formula & space group & experimental value & functional & remark & result \\
\hline
hexagonal YAgO₂ & P6₃/mmc & - & r2SCAN & - & density 5.76 g/cm³; energy above competing phases -6 meV/atom; cohesive energy 5.65 eV/atom \\
tetragonal Ni₂Pd₄Cu₃In₃ & I4/mmm & - & r2SCAN & - & density 10.32 g/cm³; energy above competing phases 35 meV/atom; cohesive energy 4.02 eV/atom; states at Fermi level 0.29 per eV per atom \\
tetragonal ordered AgGa₀.₅Al₀.₅S₂ & I4̄ & - & r2SCAN+rVV10 & - & density 4.34 g/cm³; energy above competing phases 1 meV/atom; cohesive energy 3.94 eV/atom \\
VPtTe4 & P-3m1 & - & r2SCAN+rVV10 & - & density 8.148 g/cm³; mean distance to the nearest neighbour 2.714 Å; lattice constant a 3.955 Å; lattice constant c 11.38 Å; mean distance from the V site to its 6 nearest neighbours 2.750 Å \\
BiInSe3 & R3m & - & rev-vdW-DF2 & - & density 6.83 g/cm³; energy above competing phases 0 meV/atom \\
monoclinic Cr₂O₅ & C2/m & - & r2SCAN+U & - & density 2.91 g/cm³; energy above competing phases 51 meV/atom \\
rhombohedral Ge₃Bi₂Se₂Te₄ & R3m & - & r2SCAN+rVV10 & - & density 6.868 g/cm³; mean distance to the nearest neighbour 2.870 Å; lattice constant a 4.152 Å; lattice constant c 63.35 Å; mean distance from the Bi site to its 6 nearest neighbours 3.131 Å \\
LaAlSiOx glass (La:Al:Si = 51:29:20) & - & - & a learned potential & - & density 4.751 g/cm³; number density 67.713 atoms/nm³; mean coordination of the cations 5.633 \\
orthorhombic MnCoNiAl & Pmmm & - & r2SCAN & - & density 7.03 g/cm³; energy above competing phases 41 meV/atom; cohesive energy 4.51 eV/atom; states at Fermi level 0.28 per eV per atom \\
Ge–Si–Te–Se glass (19 at.% Ge, 8 at.% Si, 66 at.% Te and 7 at.% Se) & - & - & r2SCAN+rVV10 & a learned potential made the glass & density 5.119 g/cm³; Young's modulus 19.600 GPa; mean coordination 2.597; mean bond length 2.631 Å; formation energy 0.022 eV/atom \\
orthorhombic V₅Si₃ & Pnma & V5Si3 (I4/mcm): density = 5.27 g/cm³ (specific gravity) & r2SCAN & - & density 5.30 g/cm³; energy above competing phases 168 meV/atom; cohesive energy 5.12 eV/atom; states at Fermi level 0.72 per eV per atom \\
Li2InO2F & P-3m1 & - & r2SCAN & - & density 4.901 g/cm³; mean distance to the nearest neighbour 2.142 Å; lattice constant a 3.124 Å; lattice constant c 7.206 Å; mean distance from the In site to its 6 nearest neighbours 2.179 Å \\
cubic Sr₁₆Al₂₄SbO₄₈Se₃ & F4̄3m & - & r2SCAN & - & density 3.23 g/cm³; cohesive energy 6.04 eV/atom; states at Fermi level 0.166 per eV per atom \\
orthorhombic SiC & Pmm2 & SiC (α (hexagonal), P63mc): density = 3.211 g/cm³ & r2SCAN & - & density 3.066 g/cm³; mean distance to the nearest neighbour 1.807 Å; lattice constant a 3.092 Å; lattice constant b 6.261 Å; lattice constant c 4.486 Å; mean distance from the C site to its 4 nearest neighbours 1.856 Å \\
CoMnGaCrN4 & Pc & - & r2SCAN & - & density 5.43 g/cm³; energy above competing phases 154 meV/atom; cohesive energy 4.55 eV/atom; states at Fermi level 0.16 per eV per atom \\
amorphous Co75B14Fe11 & - & - & r2SCAN & a learned potential made the glass & density 8.385 g/cm³; mean coordination 12.34; mean bond length 2.444 Å; formation energy 0.048 eV/atom \\
In2UO6 & P321 & - & r2SCAN & - & density 7.74 g/cm³; energy above competing phases 50 meV/atom; cohesive energy 5.45 eV/atom \\
orthorhombic Nb₄Cr₃Ru & Pmmm & - & r2SCAN & - & density 8.65 g/cm³ \\
hexagonal Zr₅Ge₃ & P6₃/mcm & density = 7.29 g/cm³ (Mn5Si3 type, x-ray density) & r2SCAN & - & density 7.05 g/cm³; energy above competing phases -13 meV/atom; cohesive energy 5.89 eV/atom; states at Fermi level 0.42 per eV per atom \\
YTa3N6 & P21/m & - & r2SCAN & - & density 10.75 g/cm³; energy above competing phases 133 meV/atom; cohesive energy 6.98 eV/atom \\
Tl2MoSe4 & C2 & - & r2SCAN & - & density 7.14 g/cm³; energy above competing phases 20 meV/atom; cohesive energy 3.36 eV/atom \\
monoclinic HfO₂ & - & density = 10.108 g/cm³ (monoclinic, baddeleyite type, 298 K, X-ray density), cohesive energy = 7.6959 eV per atom (monoclinic, 0 K) & r2SCAN & - & density 10.10 g/cm³; cohesive energy 7.82 eV/atom \\
cubic HfZrRhIr & F4̄3m & - & r2SCAN & elastically unstable & density 13.4 g/cm³ \\
monoclinic Mg₂(SO₄)S & P2₁/c & - & r2SCAN+rVV10 & - & density 2.68 g/cm³; energy above competing phases 90 meV/atom; cohesive energy 4.65 eV/atom \\
antifluorite K₂O & - & density = 2.32 g/cm³ (CaF2 type), cohesive energy = 2.73 eV per atom (atomization enthalpy at 298 K, from measured heats, thermochemical cycle) & r2SCAN & - & density 2.43 g/cm³; energy above competing phases -194 meV/atom; cohesive energy 2.68 eV/atom \\
tetragonal NaCa₂NTe & P4/mmm & - & PBEsol & - & density 3.76 g/cm³; energy above competing phases 56 meV/atom; states at Fermi level 0.01 per eV per atom \\
monoclinic BaSrCoO₄ & P2₁/m & - & r2SCAN+U & - & density 4.93 g/cm³ \\
amorphous Cu56Ca32B12 & - & - & r2SCAN & a learned potential made the glass & density 4.507 g/cm³; formation energy 0.003 eV/atom \\
ZrSiAlOx glass (Zr:Si:Al = 70:20:10) & - & - & r2SCAN+rVV10 & a learned potential made the glass & density 4.714 g/cm³; Young's modulus 116 GPa; mean coordination of the cations 5.75; mean bond length 2.040 Å; formation energy -3.47 eV/atom \\
Hf3CN2 & Immm & - & r2SCAN & - & density 13.44 g/cm³; energy above competing phases -1 meV/atom; states at Fermi level 0.25 per eV per atom \\
cubic Li₉NS₃ & Pm3̄m & - & r2SCAN & - & density 1.74 g/cm³; energy above competing phases 6 meV/atom; cohesive energy 3.32 eV/atom \\
rhombohedral AlGeTe & R3̄m & - & vdW-DF-cx & - & density 4.50 g/cm³; energy above competing phases -28 meV/atom \\